Simulation summary

Compound	Symmetry	Case	Method	Remark	Result
BiZr15O32	P1, no. 1	-	PBE0	-	density 6.10 g/cm³
TiAl5	P6_322, no. 182	-	DFT (r2SCAN)	-	free-carrier plasma energy without interband screening 4.10 eV; lowest principal unscreened plasma frequency 3.84 eV; first (lowest) plasmon energy 16.34 eV; plasmonic figure of merit −ε′/ε″ at 633 nm 0.16; solar absorptance of an opaque sample 34 %; daylight transmittance of a 10 nm film 16 %
CsLiGeF6	P312, no. 149	(0001) plane strained biaxially by -1.5%	SevenNet-l3i5 (machine-learned potential)	-	lowest zone-center optical phonon frequency (negative if imaginary) 52.70 cm⁻¹
w-AlN	-	substitutional La on the Al site (La_Al)	r²SCAN with HSE06 band edges	further charges may be stable	emission bandwidth at 300 K for electron capture by a center of charge +1 0.55 eV
BeTe(110)/InGaP2(100) [zincblende (110)], fit 3	-	-	r²SCAN+rVV10	-	work of separation W_sep 0.63 J m-2; shortest cross-interface distance d_min 2.14 Å; interfacial dipole step Δ_dip -0.33 eV
Ti3TaIr2	Cmmm, no. 65	-	hybrid DFT (HSE06)	doubtful: it includes the strain energy of another functional's geometry	formation enthalpy -0.8 eV/atom
Ag3PTe4	Pmn2_1, no. 31	-	r²SCAN + spin-orbit coupling	The undoped crystal's own electrons and holes change the coefficient by 10 μV/K or more up to 10¹⁸ per cm³ at 300 K, up to 10¹⁹ at 600 K and up to 10²⁰ at 900 K, and the second set's often at heavier doping and lower temperature too. Those values hang on the gap, and on giving electrons and holes the same relaxation time. r2SCAN usually makes a gap too narrow. HSE06 gives these bands a gap of 0.52 eV	thermoelectric power of the undoped crystal at 600 K -13 μV/K; thermoelectric power of the undoped crystal at 900 K 5 μV/K
Ni0.25Fe0.75MoO4	P2/c, no. 13	configurationally random alloy	r²SCAN+U	-	mean magnitude of ms(Fe) inside atomic spheres 3.40 Bohr magnetons; mean magnitude of ms(Ni) inside atomic spheres 1.70 Bohr magnetons